Crystal & Space group & Method & Result \\
\hline
Mg2LaAg2 & #139 & SCAN+rVV10 & cell volume V 231.8 Å³; number of formula units Z 2; volume per atom 23.18 Å³ \\
LaAgZnAs2 & #10 & r2SCAN+rVV10 & cell volume 223.9 Å³; number of atoms in the cell 10 \\
ordered GaP0.5As0.5 & #156 & PBE & unit cell volume (4 atoms) 89.80 Å³; volume per atom 22.45 Å³ \\
Pb3SeTe2 & #129 & PET-OMAD-S (machine-learned potential) & unit cell volume (12 atoms) 382.5 Å³; volume per atom 31.88 Å³ \\